Computed values

GGA-PBEsol gives Ga3B2As5 (Imm2) a unit cell volume (20 atoms) of 371.7 Å³. HSE gives AgCd$_{2}$InSe$_{4}$ (Fmm2, no. 42) a unit cell volume of 916.6 Å³, a number of formula units Z of 4 and a volume per atom of 28.64 Å³.